First-principles data

Within r2SCAN, LaAg8In3 [I41/amd, tetragonal] is found to have a formation energy of -0.14 eV atom⁻¹.

V3Cr2 [Fmmm, orthorhombic] was studied in r2SCAN-L, where its average DOS within approximately ±0.4 eV of the Fermi level equals 1.222 states/eV per atom.

Within r2SCAN, MgPdPt3 [P21/m] is found to have an interband contribution to ε_2 at 0.5 eV of 80, an interband contribution to ε_2 at 0.75 eV of 58, an interband contribution to ε_2 at 1 eV of 44, an interband contribution to ε_2 at 1.25 eV of 44, an interband contribution to ε_2 at 1.5 eV of 42 and an interband contribution to ε_2 at 2 eV of 31.

CuInBr4 [C2/m, monoclinic] (ε_biax = -2.4% in the (100) plane) was studied in HSE06 (remark: doubtful: the differences between the cells may be largely numerical noise or rounding), where its theoretical E_g^dir equals 1.066 eV.

Within SCAN+rVV10, Cu2Ga2TeSe3 [C2, monoclinic] (remark: doubtful: it includes the strain energy of another functional's geometry) is found to have an energy of mixing ΔE_mix (reference states: CuGaSe2 and CuGaTe2, both in space group I-42d) of 13.26 meV atom⁻¹.

Within r2SCAN, Ba4Zn3Al [Pmm2] is found to have a shear elastic modulus of 10.9 GPa, an E of 28.2 GPa, a Poisson coefficient of 0.30, a mass density of 4.54 g/cm^3, a K of 23.3 GPa and an elastic anisotropy (universal index) of 0.95.

Within r2SCAN, Sr2YCu2GaO7 [Ima2, orthorhombic] (T/K = 600) is found to have a median mean free path of heat-carrying phonons of 3.8 nm, a κ-weighted median phonon speed of 2.5 km s⁻¹ and a median relaxation time of heat-carrying phonons of 1.8 ps.

LaSc2Mg [Immm, orthorhombic] was studied in r2SCAN, where its magnetization M equals 0.00 μ_B/atom.